| Crystal | Space group | experimental value | Method | Heat capacity at constant volume (50 K) [J/(mol K)] | Heat capacity at constant volume (100 K) [J/(mol K)] | Heat capacity at constant volume (200 K) [J/(mol K)] | Heat capacity at constant volume (298 K) [J/(mol K)] | Heat capacity at constant volume (600 K) [J/(mol K)] | Heat capacity at constant volume (1000 K) [J/(mol K)] |
|---|---|---|---|---|---|---|---|---|---|
| KAl(CO3)2 | R-3, #148 | - | DFT-r2SCAN | 20 | 60 | 115 | 149 | 203 | 229 |
| La4MgSi3O13 | P63, #173 | - | DFT-r2SCAN | 63 | 170 | 307 | 380 | 472 | 504 |
| kotoite-type Mn3(BO3)2 | - | - | r2SCAN+U | 25 | 79 | 148 | 186 | 239 | 260 |
| ZrTe5 | Cmcm, #63 | - | r2SCAN+rVV10 | 75.0 | 118.8 | 140.4 | 145.2 | 148.8 | 149.4 |
| Rb2PbCl6 | Fm-3m, #225 | - | r2SCAN+rVV10 | 112.5 | 169.2 | 205.2 | 215.1 | 222.3 | 223.2 |
| verneite (Na2Ca3Al2F14) | - | - | DFT-r2SCAN | 69 | 195 | 359 | 430 | 498 | 514 |
| Cu2HgSnSe3S | Cm, #8 | - | DFT-r2SCAN | 81.6 | 140.8 | 180.0 | 190.4 | 196.8 | 198.4 |
| Ga2Te3 | I41md, #109 | Ga2Te3 (F-43m): heat capacity = 129.58 J/(mol K) (298 K) | r2SCAN+rVV10 | 57.0 | 92.5 | 114.5 | 120.0 | 123.5 | 124.5 |